r2SCAN meta-GGA gives the Ta-W-Ir compound Ta2WIr [P4/mmm] an energy above hull of 68 meV/atom, a cohesive energy of 8.12 eV/atom, a states at Fermi level of 0.57 per eV per atom, an unenhanced Sommerfeld coefficient of 5.40 mJ/(mol K²), a density of 18.66 g/cm³ and a formation energy with spin-orbit coupling of -0.375 eV/atom.
r2SCAN meta-GGA predicts that V6PtGe (vanadium platinum germanide) [Pm-3] has an energy above hull of 17 meV/atom, a cohesive energy of 5.12 eV/atom, a states at Fermi level of 1.10 per eV per atom, an unenhanced Sommerfeld coefficient of 20.80 mJ/(mol K²), a density of 8.75 g/cm³ and a formation energy with spin-orbit coupling of -0.428 eV/atom.
r2SCAN meta-GGA predicts that VFe3As4 (vanadium iron arsenide) [Pm] has an energy above hull of 29 meV/atom, a cohesive energy of 3.98 eV/atom, a states at Fermi level of 0.15 per eV per atom, an unenhanced Sommerfeld coefficient of 2.72 mJ/(mol K²) and a density of 7.33 g/cm³.
r2SCAN meta-GGA predicts that Sc3RhC4 [C2/m] has an energy above hull of 0.0 meV/atom, a cohesive energy of 6.62 eV/atom, a states at Fermi level of 0.19 per eV per atom, an unenhanced Sommerfeld coefficient of 3.52 mJ/(mol K²) and a density of 5.12 g/cm³.
r2SCAN meta-GGA predicts that In3Sn3Bi [P-1] has an energy above hull of 100 meV/atom, a cohesive energy of 2.68 eV/atom, a states at Fermi level of 0.48 per eV per atom, an unenhanced Sommerfeld coefficient of 7.84 mJ/(mol K²), a density of 7.68 g/cm³ and a formation energy with spin-orbit coupling of 0.076 eV/atom.
r2SCAN meta-GGA gives TaV2Sn [P4/mmm] an energy above hull of 42 meV/atom, a cohesive energy of 5.24 eV/atom, a states at Fermi level of 0.51 per eV per atom, an unenhanced Sommerfeld coefficient of 4.80 mJ/(mol K²), a density of 9.90 g/cm³ and a formation energy with spin-orbit coupling of -0.104 eV/atom.
r2SCAN meta-GGA gives the La-Ni-Ga compound LaNiGa3 [I-4m2] an energy above hull of 71 meV/atom, a cohesive energy of 4.01 eV/atom, a states at Fermi level of 0.45 per eV per atom, an unenhanced Sommerfeld coefficient of 5.35 mJ/(mol K²) and a density of 7.26 g/cm³.
r2SCAN meta-GGA gives the Zr-Ru-Zn compound Zr3RuZn2 [P4/mmm] an energy above hull of 19 meV/atom, a cohesive energy of 4.82 eV/atom, a states at Fermi level of 0.26 per eV per atom, an unenhanced Sommerfeld coefficient of 3.66 mJ/(mol K²) and a density of 7.78 g/cm³.
r2SCAN+rVV10 gives the In-Bi compound In5Bi2 [C2/m] an energy above hull of 63 meV/atom, a cohesive energy of 2.58 eV/atom, a states at Fermi level of 0.49 per eV per atom, an unenhanced Sommerfeld coefficient of 8.12 mJ/(mol K²), a density of 8.36 g/cm³ and a formation energy with spin-orbit coupling of 0.035 eV/atom.
r2SCAN meta-GGA gives the Sr-Ir-Ga compound Sr3Ir4Ga4 [I-43m] an energy above hull of 1 meV/atom, a cohesive energy of 4.74 eV/atom, a states at Fermi level of 0.50 per eV per atom, an unenhanced Sommerfeld coefficient of 13.0 mJ/(mol K²), a density of 9.35 g/cm³ and a formation energy with spin-orbit coupling of -0.625 eV/atom.
r2SCAN meta-GGA predicts that Ba3In2Ge4 (barium indium germanide) [C2/m] has an energy above hull of 52 meV/atom, a cohesive energy of 3.52 eV/atom, a states at Fermi level of 0.44 per eV per atom, an unenhanced Sommerfeld coefficient of 9.27 mJ/(mol K²) and a density of 5.65 g/cm³.
r2SCAN meta-GGA predicts that Ni3Sb2S2 [C2/m] has an energy above hull of 29 meV/atom, a cohesive energy of 3.90 eV/atom, a states at Fermi level of 0.29 per eV per atom, an unenhanced Sommerfeld coefficient of 4.76 mJ/(mol K²), a density of 6.61 g/cm³ and a formation energy with spin-orbit coupling of -0.330 eV/atom.
r2SCAN meta-GGA gives ZnAlCr4S8 (zinc aluminum chromium sulfide) [F-43m] an energy above hull of 20 meV/atom, a cohesive energy of 4.12 eV/atom, a states at Fermi level of 0.31 per eV per atom, an unenhanced Sommerfeld coefficient of 10.4 mJ/(mol K²) and a density of 3.69 g/cm³.
r2SCAN meta-GGA predicts that Cu2NiS4 (copper nickel sulfide) [Imma] has an energy above hull of 89 meV/atom, a cohesive energy of 3.73 eV/atom, a states at Fermi level of 0.60 per eV per atom, an unenhanced Sommerfeld coefficient of 10.01 mJ/(mol K²) and a density of 4.66 g/cm³.
r2SCAN meta-GGA predicts that the Sc-Mo compound ScMo5 [C2/m] has an energy above hull of 43 meV/atom, a cohesive energy of 5.32 eV/atom, a states at Fermi level of 0.64 per eV per atom, an unenhanced Sommerfeld coefficient of 9.00 mJ/(mol K²) and a density of 8.94 g/cm³.
r2SCAN meta-GGA gives NbNi2Pt6 [C2/m] an energy above hull of 46 meV/atom, a cohesive energy of 5.89 eV/atom, a states at Fermi level of 0.68 per eV per atom, an unenhanced Sommerfeld coefficient of 14.40 mJ/(mol K²), a density of 17.51 g/cm³ and a formation energy with spin-orbit coupling of -0.336 eV/atom.